DFT results

When BaFe(SO4)2 [P-1] is calculated with r2SCAN+U (remark: without scattering by spins), the lattice thermal conductivity along a at 300 K by the Boltzmann equation in r2SCAN+U is 1.71 W/(m K), the lattice thermal conductivity along b at 300 K by the Boltzmann equation in r2SCAN+U is 1.71 W/(m K), the lattice thermal conductivity along c at 300 K by the Boltzmann equation in r2SCAN+U is 1.47 W/(m K), the lattice thermal conductivity in its best direction at 300 K by the Boltzmann equation in r2SCAN+U is 1.79 W/(m K) and the mean lattice thermal conductivity with one isotope of each element at 300 K by the Boltzmann equation in r2SCAN+U is 1.65 W/(m K).

When AlMoO4 [Cmmm] is calculated with r2SCAN+U (remark: without scattering by spins), the lattice thermal conductivity along a at 300 K by the Boltzmann equation in r2SCAN+U is 23.32 W/(m K), the lattice thermal conductivity along b at 300 K by the Boltzmann equation in r2SCAN+U is 18.29 W/(m K), the lattice thermal conductivity along c at 300 K by the Boltzmann equation in r2SCAN+U is 23.88 W/(m K), the lattice thermal conductivity in its best direction at 300 K by the Boltzmann equation in r2SCAN+U is 23.88 W/(m K) and the mean lattice thermal conductivity with one isotope of each element at 300 K by the Boltzmann equation in r2SCAN+U is 22.50 W/(m K).